{"compound": "NbP4O12", "space_group": "C2/c, #15", "method": "r²SCAN shifted to the HSE06 gap", "calculated energy difference ΔE (absorption onset minus band gap) [eV]": 0.07, "direct-transition absorption onset at α = 10 × 10⁴ cm⁻¹ [eV]": 5.48, "direct optical absorption coefficient α at λ = 589 nm [per μm]": 0.00, "η_max of an ideal 0.5 μm thick solar cell (direct transitions only) [%]": 4.1}